{"formula": "Cs2PuI2Cl2", "sg": "I4/mmm", "xc": "r2SCAN+rVV10", "closest Pu–Cl contact distance [Å]": 2.79, "closest Pu–I contact distance [Å]": 3.20, "closest Cs–Cl contact distance [Å]": 3.73}
{"formula": "Ba2AgPtO6", "sg": "I4/m", "xc": "r2SCAN", "closest Pt–O contact distance [Å]": 1.95, "closest Ag–O contact distance [Å]": 2.17, "closest Ba–O contact distance [Å]": 2.73}
{"formula": "AgRh4Te8", "sg": "F-43m", "xc": "r2SCAN+rVV10", "closest Rh–Te contact distance [Å]": 2.64, "closest Ag–Te contact distance [Å]": 2.67}
{"formula": "pyrochlore silver antimonate", "xc": "r2SCAN", "closest Sb–O contact distance [Å]": 1.97, "closest Ag–O contact distance [Å]": 2.56}
{"formula": "GdBiI6", "sg": "C2", "xc": "r2SCAN+rVV10", "closest Gd–I contact distance [Å]": 3.05, "closest Bi–I contact distance [Å]": 3.08}
{"formula": "LaYRh2B2N2", "sg": "P4mm", "xc": "r2SCAN", "closest B–N contact distance [Å]": 1.46, "closest Rh–B contact distance [Å]": 2.18, "closest Y–N contact distance [Å]": 2.35, "closest La–N contact distance [Å]": 2.42}
{"formula": "La5PdIn4", "sg": "P4/mmm", "xc": "r2SCAN", "closest La–Pd contact distance [Å]": 3.17, "closest La–In contact distance [Å]": 3.44}
{"formula": "RbMoCl6", "sg": "C2/c", "xc": "r2SCAN+U+rVV10", "closest Mo–Cl contact distance [Å]": 2.33, "closest Rb–Cl contact distance [Å]": 3.43}
{"formula": "Sr2Cu3As4", "sg": "P-4m2", "xc": "r2SCAN", "closest Cu–As contact distance [Å]": 2.45, "closest Sr–Cu contact distance [Å]": 3.18}
{"formula": "Li3PaI7", "sg": "Cm", "xc": "r2SCAN+rVV10", "closest Li–I contact distance [Å]": 2.66, "closest Pa–I contact distance [Å]": 2.99}
{"formula": "C4H8Cl2CuN2O4", "sg": "C2/c", "xc": "r2SCAN+rVV10", "closest H–O contact distance [Å]": 0.98, "closest H–C contact distance [Å]": 1.08, "closest N–O contact distance [Å]": 1.30, "closest Cu–O contact distance [Å]": 1.95, "closest Cu–Cl contact distance [Å]": 2.26}
{"formula": "Ba2AuP", "sg": "R3m", "xc": "r2SCAN+rVV10", "closest Ba–P contact distance [Å]": 3.15, "closest Ba–Au contact distance [Å]": 3.44}